Computed values

1. scandium hafnium nitride (ScHf3N4) [Pm-3m]: r²SCAN cell volume 91.92 Å³, number of atoms in the cell 8
2. Nb-Ga compound Nb3Ga2 [P4/mbm]: PBEsol cell volume 164.0 Å³, number of atoms in the cell 10, volume per atom 16.40 Å³
3. Sb2I3Cl3 [R3]: r²SCAN+rVV10 volume of the conventional unit cell (hexagonal axes) 918.5 Å³, number of formula units Z 3, volume per atom 38.27 Å³
4. magnesium hafnium oxide (MgHfO3) [R3c]: MACE-MPA-0 (machine-learned potential) unit cell volume (hexagonal axes) 349.6 Å³, number of atoms in the cell 30